HoUSe4 [C2/m] was studied in r2SCAN+rVV10, where its in-plane electron effective mass equals 5.4 m_e, its electron density-of-states effective mass equals 6.4 m_e, its NC (300 K) equals 4e+20 per cm³, its spacing of the two lowest conduction bands in the spin channel of the CBM equals 0.03 eV, its hole mass equals 1.1 m_e and its in-plane effective mass of holes equals 0.86 m_e.